Simulation summary

According to DD-RSH-CAM, the F self-interstitial in lithium hexafluorohafnate (#162) has a (+2/+1) CTL above the VBM of 1.21 eV, a (+2/+1) CTL below the CBM of 12.91 eV, a (+1/0) CTL above the VBM of 3.31 eV, a (+1/0) CTL below the CBM of 10.81 eV, a (0/-1) CTL above the VBM of 5.35 eV and a (0/-1) CTL below the CBM of 8.77 eV.
According to DFT (LDA), AuCsS$_{2}$O$_{8}$ (#2) (remark: doubtful) has a m$_{h}$* (harmonic average over directions) of 2.885 m0.
According to r2SCAN+U, MnCuNaGeO$_{4}$ (#13) has a shear modulus μ of 54 GPa and a Young's modulus of 143 GPa.
At the DFT-HSE06 level, Pr$_{5}$C$_{2}$Br$_{8}$ (#2) (remark: 4f levels left out) shows a calculated bandgap of 0.7 eV.